Q: What does PBE+D3(BJ) give for MoReTe4 (P-6m2, no. 187)?
A: The unit-cell volume (6 atoms) is 145.3 Å³ and the volume per atom is 24.21 Å³.

Task: estimate the r2SCAN result for N4ScTi4 (C2/c, no. 15).
Answer: volume of the conventional unit cell 392.8 Å³ and number of formula units Z 4